First-principles data

According to r2SCAN+rVV10, NaAlTe2 (Pna21) has a unit cell volume (Z = 4) of 504.8 Å³ and a volume per atom of 31.55 Å³.

According to PET-OMat-S (machine-learned potential), La2CrAlO6 (R-3) has a unit cell volume (hexagonal axes, 30 atoms) of 350.3 Å³.

At the r2SCAN+rVV10 level, ordered NiGe₀.₅Si₀.₅ (P2₁/m, #11) shows a cell volume V (8 atoms) of 99.92 Å³.

At the r2SCAN meta-GGA level, Nb₁₅CrO₁₃ (P4/mmm, #123) shows a cell volume (Z = 1) of 369.5 Å³.

At the r2SCAN meta-GGA level, Hf4In5Al (P4/m) shows a unit cell volume (10 atoms) of 209.6 Å³.

According to PET-MAD-S 1.6+D3(BJ) (machine-learned potential), ordered In₀.₅Ga₀.₅N (P4̄m2, #115) has a unit cell volume of 52.96 Å³ and a number of atoms in the cell of 4.

At the r2SCAN+U level, Ni₁₂Mg₁₁CuO₂₄ (C2/m, #12) shows a conventional cell volume (Z = 2) of 882.2 Å³.

According to DFT (PBEsol), HfAg₂BaSe₂S₂ (C2, #5) has a unit cell volume of 407.2 Å³ and a number of atoms in the cell of 16.

At the SCAN+rVV10 level, Nb4S3Se5 (P3m1) shows a cell volume V (12 atoms) of 257.0 Å³.

At the r2SCAN meta-GGA level, TiTaV2Ge2 (P4mm) shows a volume of the conventional unit cell of 90.30 Å³, a number of atoms in the cell of 6 and a volume per atom of 15.05 Å³.

According to SevenNet-0 (machine-learned potential), SnHfO₄ (P2/c, #13) has a cell volume of 148.6 Å³ and a number of atoms in the cell of 12.

According to r2SCAN meta-GGA, Li2NH (P21/m) has a unit cell volume (8 atoms) of 63.60 Å³ and a volume per atom of 7.950 Å³.

At the DFT (PBEsol) level, Ru₃Mo (I4/mmm, #139) shows a unit-cell volume (8 atoms) of 110.7 Å³ and a volume per atom of 13.84 Å³.

At the HSE06 hybrid DFT level, PdY (Cmcm, #63) shows a unit cell volume of 179.4 Å³ and a number of formula units Z of 4.

At the HSE06 hybrid DFT level, Hg₃Mg₃Se₄Te₂ (P3m1, #156) shows a cell volume of 360.0 Å³, a number of atoms in the cell of 12 and a volume per atom of 30.00 Å³.

According to DFT (PBEsol), InCd₂KSe₂S₂ (Fmm2, #42) has a unit-cell volume of 907.9 Å³, a number of formula units Z of 4 and a volume per atom of 28.37 Å³.